ScWN3 in R3c was studied in r2SCAN, where its energy above the convex hull equals 49 meV atom⁻¹, its E_coh equals 6.38 eV atom⁻¹, its density equals 7.78 g/cm3 and its formation energy E_f calculated with spin–orbit coupling (SOC) equals -1.094 eV atom⁻¹.